{"compound": "tetragonal BaCaHg", "space_group": "I4mm", "method": "DFT-PBEsol", "net magnetic moment [μB/formula unit]": 0.00}
{"compound": "monoclinic MoCrGe2S2", "space_group": "P2/m", "method": "DFT-PBE", "net magnetic moment [μB/formula unit]": 0.00}
{"compound": "K4NbSb3O12", "space_group": "R-3m", "method": "DFT-r2SCAN", "net magnetic moment [μB/formula unit]": 0.00}
{"compound": "FeCo2Zn", "space_group": "Fm-3m", "method": "r²SCAN-L", "net magnetic moment [μB/formula unit]": 4.93}
{"compound": "NaZn2GaTe4", "space_group": "I-42m", "method": "r²SCAN+rVV10", "net magnetic moment [μB/formula unit]": 0.00}
{"compound": "rhombohedral Ti2FeIrSb2", "space_group": "R3m", "method": "DFT-r2SCAN", "remark": "the magnetic order is undecided", "net magnetic moment [μB/formula unit]": 0.97}
{"compound": "tetragonal Y5CoHg4", "space_group": "P4/mmm", "method": "DFT-HSE06", "remark": "another spin order may be lower", "net magnetic moment [μB/formula unit]": 0.70}
{"compound": "orthorhombic MnCoPdNi", "space_group": "Pmmm", "method": "DFT (LDA)", "remark": "another spin order may be lower", "net magnetic moment [μB/formula unit]": 5.16}